{"formula": "TiO (titanium monoxide)", "sg": "#189", "xc": "r2SCAN meta-GGA", "net magnetic moment [μB/formula unit]": 0.00}
{"formula": "EuGa2Se4", "sg": "#70", "xc": "r2SCAN0", "net magnetic moment [μB/formula unit]": 0.00}
{"formula": "MgZnO2", "sg": "#141", "xc": "HSE06 hybrid DFT", "net magnetic moment [μB/formula unit]": 0.00}
{"formula": "Ta2ZnGa2Al3", "sg": "P-4m2", "xc": "r2SCAN meta-GGA", "net magnetic moment [μB/formula unit]": 0.00}
{"formula": "Mn4N", "sg": "Pm-3m", "xc": "DFT-LDA", "net magnetic moment [μB/formula unit]": 1.64}
{"formula": "Mn3CoPd2", "sg": "P4/mmm", "xc": "DFT (PBEsol)", "net magnetic moment [μB/formula unit]": 13.50}
{"formula": "La3Th5", "sg": "#229", "xc": "r2SCAN+rVV10", "net magnetic moment [μB/formula unit]": 0.00}
{"formula": "MoSi2-type Hf2Cu", "sg": "#139", "xc": "r2SCAN meta-GGA", "net magnetic moment [μB/formula unit]": 0.00}
{"formula": "YZrSn", "sg": "I4/mmm", "xc": "DFT (PBEsol)", "net magnetic moment [μB/formula unit]": 0.00}
{"formula": "Gd2UN4", "sg": "#55", "xc": "r2SCAN meta-GGA", "net magnetic moment [μB/formula unit]": 0.00}
{"formula": "Ba3SrFe2Se9", "sg": "P3m1", "xc": "WC", "remark": "not the ground state", "net magnetic moment [μB/formula unit]": 0.01}
{"formula": "Fe7Sn", "sg": "#229", "xc": "r2SCAN meta-GGA", "net magnetic moment [μB/formula unit]": 18.27}
{"formula": "Ta4CoCuAl4", "sg": "Amm2", "xc": "DFT (PBEsol)", "net magnetic moment [μB/formula unit]": 0.32}
{"formula": "SBr4 (sulfur tetrabromide)", "sg": "#217", "xc": "r2SCAN+rVV10", "net magnetic moment [μB/formula unit]": 0.00}
{"formula": "KInSe2", "sg": "#166", "xc": "r2SCAN meta-GGA", "net magnetic moment [μB/formula unit]": 0.00}
{"formula": "TaVRu", "sg": "#129", "xc": "r2SCAN meta-GGA", "net magnetic moment [μB/formula unit]": 0.37}
{"formula": "PtGa2Te4", "sg": "#164", "xc": "r2SCAN meta-GGA", "net magnetic moment [μB/formula unit]": 0.00}
{"formula": "Rb5Mn2O8(O2)2", "sg": "#2", "xc": "r2SCAN meta-GGA", "net magnetic moment [μB/formula unit]": 0.00}
{"formula": "EuAuTeF", "sg": "#129", "xc": "vdW-DF2", "remark": "doubtful: it relaxed to a cell whose proportions differ from the given one's by over 8%; another spin order may be lower", "net magnetic moment [μB/formula unit]": 6.96}
{"formula": "KDyTe2", "sg": "#166", "xc": "r2SCAN+rVV10", "remark": "4f moments left out", "net magnetic moment [μB/formula unit]": 0.00}
{"formula": "La4PdSn", "sg": "#11", "xc": "r2SCAN meta-GGA", "net magnetic moment [μB/formula unit]": 0.00}
{"formula": "orthorhombic lanthanum ferrite", "sg": "#62", "xc": "r2SCANh", "remark": "in its own antiferromagnetic order", "net magnetic moment [μB/formula unit]": 0.00}
{"formula": "UAgP2", "sg": "#139", "xc": "r2SCAN meta-GGA", "remark": "another spin order may be lower", "net magnetic moment [μB/formula unit]": 1.99}
{"formula": "LiCa2CuSb4", "sg": "#115", "xc": "r2SCAN+rVV10", "net magnetic moment [μB/formula unit]": 0.00}